Computed values

When Hf2FeGe (Cmcm) is calculated with DFT (PBEsol), the volume of the unit cell is 261.9 Å³ and the number of atoms in the cell is 16.

We ran DFT (r2SCAN) on RhB (Cmcm) and found that its unit cell volume (8 atoms) is 78.24 Å³.